First-principles data

With PET-OMAD-S (machine-learned potential), we obtain for Li₄Cl₃F (Pm-3m) (remark: doubtful: the cell and its end members may not have kept one structure) a ΔE_mix vs. Fm-3m LiF and Fm-3m LiCl of 108.6 meV per atom.